DFT results

Within DFT-r2SCAN, In3Au2Sc3 [No. 189] is found to have a number of electrons in occupied 3d states per Sc atom of 1.9, an occupied Sc 3d band centre relative to EF of -2.19 eV, a number of electrons in occupied 5d states per Au atom of 9.5, an occupied Au 5d band centre relative to EF of -5.51 eV, a number of electrons in occupied 5s states per In atom of 1.2 and an occupied In 5s band centre relative to EF of -5.88 eV.
Within PET-OMat-S (machine-learned potential), ZnReNb2 [No. 123] is found to have a lowest optical-branch frequency at the BZ center (negative for an imaginary mode) of 138.3 cm⁻¹.
SrOHI [No. 62] was studied in DFT-r2SCAN, where its static relative permittivity equals 9.1.
GaNbZr2 [No. 123] was studied in DFT-r2SCAN, where its reflectivity (450 nm) equals 56 %, its reflectivity (550 nm) equals 57 %, its reflectivity (633 nm) equals 58 % and its reflectivity (650 nm) equals 58 %.
Within r2SCAN+rVV10, AlCuTe2 [No. 122] is found to have a Wulff-averaged surface energy of 0.55 J/m², an area fraction of the dominant facet family in the Wulff shape of 44 %, a flatness of the crystal's equilibrium form of 1, a particle elongation (Gibbs–Wulff construction) of 1.18, a sphericity of the Wulff shape of 0.93 and a nanoparticle formation energy (size 5 nm) of -0.276 eV per atom.
Within DFT-r2SCAN, AlBa3O4F [No. 62] is found to have a frequency of the strongest IR mode of 752 cm⁻¹, an absolute infrared intensity of the most intense band of 751 km/mol, a summed IR intensity ΣI_IR of 4946 km/mol and a highest polar LO phonon frequency of 807 cm⁻¹.
Within r2SCAN+SOC, electrons in HIO3 [P212121] is found to have a maximum S²σ/τ at 300 K of 4.8 ×10¹⁰ W/(m K² s), a maximum S²σ/τ at 600 K of 14 ×10¹⁰ W/(m K² s) and a maximum S²σ/τ at 900 K of 24 ×10¹⁰ W/(m K² s).
ZnPt5P [No. 123] (under 2.5 GPa) was studied in DFT-r2SCAN, where its relative change in volume ΔV/V0 equals -1.034 %.